First-principles data

film of a-Ga0.8Si0.2O1.6 on 4H-SiC by r2SCAN (remark: a learned potential made the glass) => density of the dielectric 4.233 g/cc, ion-clamped dielectric constant of the insulator 2.976
amorphous Ge0.7B0.3O1.13N0.48 on 4H-SiC by r2SCAN (remark: a learned potential made the glass) => density of the dielectric 3.543 g/cc, ion-clamped dielectric constant of the insulator 2.986